DFT results

Compound  Space group  Functional  Remark  Magnetic moment per atom [μ_B/atom]
RuPd₆Pt₉P₂  C2/m, no. 12  r²SCAN  the magnetic order is undecided  0.13